Calculated properties

Task: estimate the r2SCAN meta-GGA result for HgCdSeTe (I2_12_12_1, #24).
Answer: unit cell volume 516.3 Å³, number of atoms in the cell 16 and volume per atom 32.27 Å³

Q: What does r2SCAN+SOC give for WMo5 (Cmmm)?
A: The unit cell volume is 188.3 Å³ and the number of formula units Z is 2.

Q: What does r2SCAN meta-GGA give for CaHf12PbGe4C6 (P-6)?
A: The unit-cell volume (Z = 1) is 400.8 Å³.

Task: estimate the r2SCANh result for Li3Ni5O10 (P1, #1).
Answer: cell volume V 163.3 Å³ and number of formula units Z 1

Task: estimate the r2SCAN meta-GGA result for KSrHgP (F-43m, #216).
Answer: cell volume V 454.7 Å³, number of atoms in the cell 16 and volume per atom 28.42 Å³

Q: What does DFT (PBEsol) give for Sn5GeSi3C3 (P31m, #157)?
A: The cell volume is 242.9 Å³, the number of formula units Z is 1 and the volume per atom is 20.25 Å³.

Q: What does MACE-MPA-0 (machine-learned potential) give for HfGa2 (Cmmm, #65)?
A: The volume of the unit cell (12 atoms) is 210.7 Å³.

Q: What does HSE06 hybrid DFT give for Ba3GeO5 (P-43m, #215)?
A: The unit-cell volume (Z = 1) is 172.2 Å³ and the volume per atom is 19.14 Å³.

Task: estimate the MACE-MPA-0 (machine-learned potential) result for LiPrTl2 (R-3m, #166).
Answer: unit cell volume (hexagonal axes) 318.1 Å³ and number of formula units Z 3

Task: estimate the HSEsol result for TaNbCu3Al3 (P4mm, #99).
Answer: volume of the unit cell 115.6 Å³, number of atoms in the cell 8 and volume per atom 14.45 Å³

Task: estimate the GFN1-xTB (tight binding) result for R8 Si (R-3, #148).
Answer: unit cell volume (hexagonal axes, 24 atoms) 477.3 Å³ and volume per atom 19.89 Å³

Task: estimate the r2SCAN meta-GGA result for BaLaAuS3 (Cmcm).
Answer: unit-cell volume 626.2 Å³ and number of formula units Z 4